Task: estimate the PBEsol, with HSE06's band energies result for CaCu2S2 [P-3m1].
Answer: percentage of n-type resistivity due to acoustic-phonon scattering, rounded to the nearest 5% 0.0 % and basal-plane electron mobility (tetragonal, trigonal or hexagonal crystal) 300 cm²/Vs